Crystal  Space group  Theory  Result
TiSnS2Se2  P-1  MS-PBEl  computed band gap 0.00 eV
mercury hydroxyfluoride (Hg(OH)F)  P212121  r2SCAN  quadrupole coupling size (H) 0.155 MHz; highest NQR line (H) 0.119 MHz; field gradient Vzz (F) 1.99 ×10²¹ V/m²; field gradient's asymmetry (F) 0.75
GaPdGe  F-43m  r2SCAN  permittivity at 633 nm (ε1) 1.3; permittivity at 633 nm (ε2) 19
type-II clathrate Ge  Fd-3m  r2SCAN  electron Frohlich coupling 0.001; electron polaron binding 0.020 meV; electron polaron mass 0.19 m_e; hole Frohlich coupling 0.002; hole polaron binding 0.031 meV; hole polaron mass 0.38 m_e